Calculated properties

SrNiOS (P4/nmm, no. 129) by r2SCAN -> isochoric specific heat at 298 K 0.462 J/(g K)
SrCa4Se5 (C2/m) by r2SCAN+rVV10 -> isochoric specific heat at 298 K 0.371 J/(g K)
SrYAgSe₂S (Cmcm, no. 63) by r2SCAN -> isochoric specific heat at 298 K 0.302 J/(g K)
Cu₂GaAlSe₄ (I4̄, no. 82) by r2SCAN -> isochoric specific heat at 298 K 0.345 J/(g K)
vacancy-ordered double perovskite cesium hexachlorotellurate by r2SCAN+rVV10 -> isochoric specific heat at 298 K 0.356 J/(g K)
Mg₂HgS₃ (Fdd2, no. 43) by r2SCAN -> isochoric specific heat at 298 K 0.389 J/(g K)
Ba₄P₂S (Fd3̄m, no. 227) by r2SCAN+rVV10 -> isochoric specific heat at 298 K 0.262 J/(g K)
Na8TiAs4 (Fd-3m) by r2SCAN -> isochoric specific heat at 298 K 0.580 J/(g K)
NaNiIO₆ (P312, no. 149) by r2SCAN -> isochoric specific heat at 298 K 0.524 J/(g K)
Ba(OH)Br (Pnma) by r2SCAN -> isochoric specific heat at 298 K 0.348 J/(g K)
AgCuGaF₆ (C2/c, no. 15) by r2SCAN -> isochoric specific heat at 298 K 0.541 J/(g K)